First-principles data

* P42/mnm GeO2(100) on P-4m2 Si3Ge(210) [diamond structure (310)]: r2SCAN+rVV10 work of separation 0.77 J/m², shortest distance across 1.75 Å, interface dipole 0.67 eV
* Rb3AsS4 (I-43m): MN12-SX mean electron effective mass 0.41 electron masses
* Mg3GeI8 (R-3m): r2SCAN+rVV10 field gradient Vzz (Mg) -0.04 ×10²¹ V/m², field gradient's asymmetry (Mg) 0.47, quadrupole coupling size (Mg) 0.192 MHz, highest NQR line (Mg) 0.055 MHz, field gradient Vzz (Ge) 0.039 ×10²¹ V/m²
* CuZnPdO4 (Imma): DFT-r2SCAN energy above hull 1 meV/atom, cohesive energy 3.89 eV/atom, density 6.52 g/cm³